Simulation summary

GGA-PBEsol gives substitutional Ir on the Al site (Ir_Al) in AlB2 (P6/mmm, hexagonal) (1/24 substitution) (remark: doubtful) a ΔE_sub of 0.87 eV.
r²SCAN gives Sr2Cu(HSeO3)2(SeO3)2 (P-1, triclinic) a valence-band hole effective mass at an angle of 11° to the reciprocal axis a* of 41 m₀.
r²SCAN gives Cu2InGaW4O16 (C2, monoclinic) a ΔHf of -2.01 eV/atom.
r²SCAN+D3(BJ) predicts that a two-dimensional crystal of HfBiTe has a density of states within about 0.2 eV of the Fermi energy of 0.440 states/eV per atom.
r²SCAN+rVV10 predicts that YScSb2 (P4/mmm, tetragonal) has an average volume of yttrium atoms by Bader partitioning of 16.1 Å³, an average volume of scandium atoms by Bader partitioning of 13.0 Å³ and an average volume of antimony atoms by Bader partitioning of 40.5 Å³.
r²SCAN gives VZn7 (Fm-3m, cubic) a minimum V–Zn interatomic distance of 2.72 angstrom and a Zn–Zn nearest-neighbor distance of 2.72 angstrom.
r²SCAN+U predicts that MnPtAsO6 (C2/c, monoclinic) (calculated at 300 K) has a median velocity of phonons carrying heat along the best-conducting direction of 2.9 km s⁻¹ and a median τph (heat carriers, highest-κ direction) of 14 ps.
HSE predicts that Zn3CdGa2P2N8 (P1, triclinic) has an average volume per atom of 11.1 Å³ per atom.
strained cells' levels (r²SCAN, without spin-orbit coupling) predicts that CdSb2O4 (P42/mbc, tetragonal) (temperature: 900, bands: hse06, carriers: holes, doping: 19) has a hole deformation potential of 0.8 eV.
r²SCAN+U predicts that ScV(PO4)2 (C2/m, monoclinic) has a minimum P–O interatomic distance of 1.51 angstrom, a minimum V–O interatomic distance of 1.93 angstrom and a minimum Sc–O interatomic distance of 2.03 angstrom.
DD-RSH-CAM predicts that substitutional Mg on the Ga site (Mg_Ga) in Ga2GeSe (I-42d, tetragonal) (remark: further charges may be stable) has a (0/-1) thermodynamic transition level above the valence band edge of 0.51 eV and a (0/-1) thermodynamic transition level below the conduction band edge of 0.83 eV.
r²SCAN+rVV10 gives C2H5NS (P21/c) an energy above the convex hull of 86 meV per atom, a cohesive energy of 4.07 eV/atom and a mass density of 1.38 g/cc.
r²SCAN predicts that CuAg2Ga8 (Immm, orthorhombic) has a ρλ along the worst axis of 20.0 ×10⁻¹⁶ Ω m².
r²SCAN+rVV10 gives Ca2SnSe3 (Immm, orthorhombic) a calculated direct band gap of 1.51 eV and a calculated energy gap including spin-orbit interaction of 1.39 eV.
r²SCAN gives Pd5Bi (C2/m) an unscreened Drude ħω_p of 3.90 eV, a minimum unscreened plasma energy over polarizations of 3.51 eV, a plasmonic FOM (−Re ε/Im ε) at 633 nm of 0.41, a solar absorptivity of the opaque material of 34 %, a T_lum (film thickness 10 nm) of 22 % and a hyperbolic bandwidth of 0.00 eV.
r²SCAN predicts that MgCdS2 (P-4m2, tetragonal) (remark: signs depend on the cell's orientation) has an ionic contribution to the Pockels coefficient r51 of 0.54 pm/V and an ionic contribution to the Pockels coefficient r13 of 0.39 pm/V.
r²SCAN predicts that YS2 (P21/c, monoclinic) has a ΔHf of -2.03 eV/atom.
r²SCAN+rVV10 predicts that PtSnS4 (R-3m, rhombohedral) has a mass density of 5.77 g/cc, a formation energy with respect to competing phases of 33 meV per atom and a cohesive energy of 4.12 eV/atom.
r²SCAN predicts that Ir3ZnIn2 (P4/mmm, tetragonal) has a density of states at the Fermi level with spin-orbit coupling of 0.21 per eV per atom.
r²SCAN gives ScPdAuIn (F-43m, cubic) (remark: metallic, and in good metals electrons carry most of the heat) a B/G ratio of 3.84, a speed of longitudinal sound waves of 3.99 km s⁻¹, a shear sound velocity of 1.76 km s⁻¹, an average elastic wave velocity vm of 1.98 km s⁻¹, a T_Debye of 224 K and a κL,min of 0.60 W/m-K.
revTPSS predicts that Nb2Mo2CN3 (P3m1, trigonal) has a density of states within about 0.2 eV of the Fermi energy of 0.373 states/eV per atom.
r²SCAN+U predicts that BaTi6O11 (Cmc21, orthorhombic) has an average volume of barium atoms by Bader partitioning of 23.2 Å³, an average volume of titanium atoms by Bader partitioning of 7.6 Å³ and an average volume of oxygen atoms by Bader partitioning of 13.1 Å³.
r²SCAN with HSE06 band edges gives substitutional Cl on the O site (Cl_O) in orthorhombic Sc2W3O12 (8d site (0.17, 0.36, 0.2)) a number of unpaired electrons (q = +1) of 0.00, a number of unpaired electrons (q = 0) of 1 and a number of unpaired electrons (q = -1) of 0.00.
GGA-PBEsol gives K2HgTe2 (I4/mmm, tetragonal) a mean electronic dielectric constant ε∞ of 4.119, an onset energy of strong light absorption (abs. coeff. 10/μm) of 2.827 eV, a 589 nm reflectivity of 19.31 %, a n at 589 nm of 2.564, a k (589 nm) of 0.090 and a n at 193 nm of 1.205.
r²SCAN+rVV10 predicts that CeTe (Pm-3m) has a magnetization of 0.37 T and a DOS spin polarization at EF of 66 %.
r²SCAN predicts that Ti2Mo (I4/mmm, tetragonal) has a mean imaginary part of the interband dielectric function from 800 to 2500 nm of 42.
r²SCAN+U gives Na2NiPd2O6 (C2/m, monoclinic) a minimum Pd–O interatomic distance of 2.01 angstrom, a minimum Ni–O interatomic distance of 2.04 angstrom and a minimum Na–O interatomic distance of 2.38 angstrom.
r²SCAN gives ScHfTi2N4 (P63/mmc) a bulk modulus B0 of 268 GPa.
r²SCAN+rVV10 gives Cs4PtH6 (Im-3m, cubic) a Vzz(Cs) of -16.6 ×10²¹ V/m², an asymmetry parameter of the electric field gradient at Cs of 0.00, a magnitude of the Cs quadrupole coupling constant of 1.37 MHz, a highest nuclear quadrupole resonance frequency of cesium of 0.294 MHz, a Vzz(Pt) of 0.00 ×10²¹ V/m² and a Vzz(H) of 1.19 ×10²¹ V/m².
WC+SOC gives TaAu2Al (P63/mmc, hexagonal) a density of states within about 0.2 eV of the Fermi energy of 0.540 states/eV per atom.
r²SCAN gives LaAu2Zn6 (P4/mmm, tetragonal) an ε′(633 nm) of -5.0 and an imaginary relative permittivity (2nk) at 633 nm of 33.
r²SCAN gives corundum-type In2O3 a lattice contribution to the thermal conductivity at 300 K, maximized over direction (Boltzmann equation, r2SCAN functional) of 16.08 W/m-K and a lattice thermal conductivity enhancement on isotopic purification at 300 K (r2SCAN) of 0.1 %.